Within HSE, KLiTlAs (R3m) is found to have a theoretical bandgap energy of 1.07 eV.

Within HSE, RaCuP2O7 (P-1) is found to have a theoretical bandgap energy of 4.33 eV.